Compound; Symmetry; Case; Method; Remark; Result
orthorhombic LiRaYS3; #63; -; r²SCAN; -; "vibrational contribution to the free energy at 50 K 37 meV per atom; vibrational contribution to the free energy at 100 K 34 meV per atom; vibrational contribution to the free energy at 200 K 16 meV per atom; vibrational contribution to the free energy at 298 K -11 meV per atom; vibrational contribution to the free energy at 600 K -137 meV per atom; vibrational contribution to the free energy at 1000 K -363 meV per atom"
monoclinic MnTaS4; #10; -; r2SCAN+rVV10; -; "ω_p 2.36 eV; root-mean-square Fermi velocity 3.82 ×10⁵ m/s; bulk resistivity × electron mean free path 36.3 ×10⁻¹⁶ Ω m²; lowest free-carrier plasma energy 1.16 eV; largest principal plasma frequency 3.22 eV; resistivity scaling figure of merit ρλ for the best axis 21.2 ×10⁻¹⁶ Ω m²"
monoclinic C6H18N2O6S2Zn (110); #15; H termination above C, O (out of HO), H (out of HO), Zn and S; r2SCAN+rVV10; -; specific surface energy 1.12 J m-2
rhombohedral Na3Sn2ClF6; #167; terbium at the sodium position (TbNa), Wyckoff position 12c at (0, 0, 0.18); r2SCAN with HSE06 band edges; further charges may be stable; luminescence band width at 300 K for capture of a hole by the defect with charge +1 0.63 eV